Computed values

r2SCAN+rVV10 run on Si (100) (Fd-3m)/ZnO (10-10) (P63mc) junction, lattice match 4 finished: work of separation per unit area = 1.81 J/m², shortest interatomic distance across the interface = 1.72 angstrom, interface dipole potential = 0.629 eV
r²SCAN run on Y4Mg3Ag (space group P4/mmm) finished: 450 nm reflectance = 49 %, 550 nm reflectance = 52 %, 633 nm reflectance = 54 %, 650 nm reflectance = 54 %
HSE06 run on Ba4HfTi3O12 (space group I4mm) finished: formation enthalpy = -3.3 eV/atom
r2SCAN+rVV10 run on FrLi2I3 (space group P-4m2) finished: hole effective mass mh* in the (001) plane = 2.9 m_0, hole effective mass along c = 12 m_0
HSE06 run on Pd2InCu3 (space group P4/mmm) finished: calculated bandgap energy = 0.0 eV
HLE17 run on ZrSi4C5 (space group #156) finished: hole effective mass (harmonic mean over directions) = 0.574 m_0
r²SCAN run on Pd9Nb2Sc (space group #123) finished: closest Nb–Pd contact distance = 2.74 angstrom, distance between nearest palladium atoms = 2.77 angstrom, closest Sc–Pd contact distance = 2.79 angstrom
r²SCAN run on Ru2YCaSi4 (space group #6) (remark: metallic, and in good metals electrons carry most of the heat) finished: ratio of bulk to shear moduli (K/G) = 2.13, P-wave velocity VP = 6.34 km/s, shear-wave speed cs = 3.40 km/s, mean acoustic wave velocity = 3.80 km/s, characteristic Debye temperature Θ = 433 K, κph,min = 1.1 W m-1 K-1
r2SCAN+rVV10 run on C10H8F3NO3S (space group #4) finished: formation energy relative to the convex hull = 323 meV per atom, cohesion energy = 4.88 eV/atom, crystallographic density Dx = 1.78 g cm⁻³
r²SCAN run on Rb3AuGe4 (space group Pmmn) finished: F_vib including zero-point energy at 50 K = 17 meV per atom, F_vib including zero-point energy at 100 K = 8 meV per atom, F_vib including zero-point energy at 200 K = -25 meV per atom, F_vib including zero-point energy at 298 K = -69 meV per atom, F_vib including zero-point energy at 600 K = -249 meV per atom, F_vib including zero-point energy at 1000 K = -548 meV per atom
r2SCAN+SOC run on Li2BaCd2Ge2 (space group R-3m), electrons (remark: The undoped crystal's own electrons and holes change the coefficient by 10 μV/K or more up to 10²¹ per cm³ at 300 K, up to 10²¹ at 600 K and up to 10²¹ at 900 K, and the second set's often at heavier doping and lower temperature too. Those values hang on the overlap, and on giving electrons and holes the same relaxation time. r2SCAN can close a real gap. HSE06 gives these bands no gap) finished: Seebeck coefficient α for a doping density of 1e+18/cm³ at 300 K = -9 μV/K, Seebeck coefficient α for a doping density of 1e+19/cm³ at 300 K = -9 μV/K, Seebeck coefficient α for a doping density of 1e+20/cm³ at 300 K = -9 μV/K
r²SCAN run on Zn2Ge2P3Sb (space group #5), uniaxially strained by -2.4% along [010] finished: ΔE vs. the undeformed cell = 3.367 meV per atom, stress along the uniaxial loading direction (positive for tension) = -2.019 GPa
r2SCAN+U run on Ti3Mn3Te2O16 (space group #8) finished: magnetic moment = 0.2 Bohr magnetons per atom
r²SCAN run on L12 Fe3Ge, neutral V_Ge, under germanium-rich conditions finished: formation energy E_f = 2.4 eV
r2SCAN+SOC run on Bi2GeSe4 (space group #166), conduction-band electrons (remark: The undoped crystal's own electrons and holes change the coefficient by 10 μV/K or more up to 10¹⁹ per cm³ at 600 K and up to 10¹⁹ at 900 K, and the second set's often at heavier doping and lower temperature too. Those values, of which some even have their sign reversed, hang on the gap, and on giving electrons and holes the same relaxation time. r2SCAN usually makes a gap too narrow. HSE06 gives these bands a gap of 0.33 eV) finished: largest ratio of power factor to scattering time at 600 K with a thermopower of at least 100 μV/K in magnitude = 5.7 ×10¹⁰ W/(m K² s)
HSE06 run on NaPaS3 (space group R-3) finished: calculated bandgap energy = 3.2 eV
r²SCAN run on PdCoCaGe2 (space group #119) finished: formation enthalpy = -0.5 eV/atom
r2SCAN+rVV10 run on C12H10O2PbS2 (space group #14) finished: C 2p orbital occupancy per atom = 2.8, C 2p-band center vs. VBM (occupied states) = -5.52 eV, O 2p orbital occupancy per atom = 4.6, O 2p-band center vs. VBM (occupied states) = -6.09 eV, S 3p orbital occupancy per atom = 4.3, S 3p-band center vs. VBM (occupied states) = -2.66 eV
r²SCAN run on ZrB (space group #62) finished: incompressibility = 177 GPa
r²SCAN run on crystalline Cu3Ir in contact with HfO2 (remark: a learned potential made the glass) finished: work function of the metal surface exposed by separating the interface = 5.116 eV, unrelaxed work of separation = 1.279 J/m²
r²SCAN run on RuNi8 (space group #139), 99Ru Mössbauer resonance finished: Ru isomer shift relative to Ru metal = -0.02 mm/s, e²qQ for Ru = -0.05 mm/s, principal EFG component Vzz at the Ru site = -0.65 ×10²¹ V/m², (Vxx − Vyy)/Vzz at the Ru site = 0.00
Ziman's formula (on r2SCAN's electron-phonon coupling, with PBEsol's spin-orbit correction) run on Y3PtAg2 (space group P-3m1) finished: (1/ρ)(dρ/dT) of the phonon-limited resistivity at 300 K in r2SCAN with any SOC correction = 0.344 % per K
r²SCAN run on Os4Re4HfScHo2(01-13) (space group #156) finished: specific surface energy = 2.6 J/m²
r²SCAN run on CmMo2O7F (space group #13) finished: principal EFG component Vzz at the Mo site = 12.1 ×10²¹ V/m², (Vxx − Vyy)/Vzz at the Mo site = 0.54, magnitude of the Mo quadrupole coupling constant = 6.44 MHz, Mo NQR frequency ν_NQR (highest line) = 1.84 MHz, principal EFG component Vzz at the F site = 3.22 ×10²¹ V/m², (Vxx − Vyy)/Vzz at the F site = 0.01